crystal	symmetry	case	functional	result
Ga2 Pt1 Rh3	#10	+2% equibiaxial strain in (001)	MACE-MPA-0 (machine-learned potential)	energy relative to the unstrained structure 10.68 meV atom⁻¹; mean in-plane stress σ∥ (positive = tensile) 5.657 GPa
Al1 As4 Ga2 In1	#25	-1.6% equibiaxial strain in (001)	hybrid DFT (HSE06)	lowest ω_opt(Γ) (< 0 if imaginary) 56.49 cm⁻¹